First-principles data

Formula; Space group; Functional; Theoretical bandgap energy [eV]
C10H9NO4; P-1, No. 2; HSE06 hybrid DFT; 3.1
C8H8N6NiS2; P21/c, No. 14; HSE06 hybrid DFT; 4.0
HOSeY; P21/m, No. 11; DFT (PBEsol); 2.0
Pb2BiAuTe2S3; Pmmn; HSE06 hybrid DFT; 0.0
Ag14Sb12O37; Imm2; HSE06 hybrid DFT; 0.0
Al2CoSn2; C2/m, No. 12; HSE06 hybrid DFT; 0.0
YCuAl; Pnma; r2SCAN meta-GGA; 0.0
Al2ZnZr; P4/mmm, No. 123; optPBE-vdW; 0.0
PdRhTeO6; P-31c; HSE06 hybrid DFT; 0.6
AuNi5Sn2; I4/mmm, No. 139; DFT (PBEsol); 0.0
P2ScTa; R-3m, No. 166; HSEsol+SOC; 0.0
Zn6S3Se2Te; P3m1; HSE06 hybrid DFT; 1.2